Calculated properties

monoclinic Ca4Nb2O9 in P2_1/c / r²SCAN shifted to the HSE06 gap / direct-transition absorption onset at α = 1 × 10⁴ cm⁻¹: 4.85 eV / calculated absorption threshold measured from the band-gap energy: 0.24 eV / direct-transition absorption onset at α = 10 × 10⁴ cm⁻¹: 5.06 eV / direct contribution to the absorption coefficient at 589 nm: 0.00 per μm / ideal solar conversion efficiency of a 0.5 micron thick PV cell without phonon-assisted absorption: 0.0 %
monoclinic C10H12MnN6O2Se2 in P2_1/c / r²SCAN+rVV10 shifted to the HSE06 gap / direct-transition absorption onset at α = 1 × 10⁴ cm⁻¹: 4.24 eV / calculated absorption threshold measured from the band-gap energy: 0.91 eV / direct-transition absorption onset at α = 10 × 10⁴ cm⁻¹: 4.39 eV / direct contribution to the absorption coefficient at 589 nm: 0.00 per μm / ideal solar conversion efficiency of a 0.5 micron thick PV cell without phonon-assisted absorption: 0.6 %
monoclinic ZnFe2(SeO3)4 in Pc / r²SCAN+U shifted to the HSE06 gap / direct-transition absorption onset at α = 1 × 10⁴ cm⁻¹: 3.51 eV / calculated absorption threshold measured from the band-gap energy: 0.03 eV / direct-transition absorption onset at α = 10 × 10⁴ cm⁻¹: 3.69 eV / direct contribution to the absorption coefficient at 589 nm: 0.00 per μm / ideal solar conversion efficiency of a 0.5 micron thick PV cell without phonon-assisted absorption: 1.2 %
hexagonal RbGe3TaO9 in P-6c2 / r²SCAN shifted to the HSE06 gap / direct-transition absorption onset at α = 1 × 10⁴ cm⁻¹: 5.84 eV / calculated absorption threshold measured from the band-gap energy: 0.32 eV / direct-transition absorption onset at α = 10 × 10⁴ cm⁻¹: 6.39 eV / direct contribution to the absorption coefficient at 589 nm: 0.00 per μm / ideal solar conversion efficiency of a 0.5 micron thick PV cell without phonon-assisted absorption: 0.0 %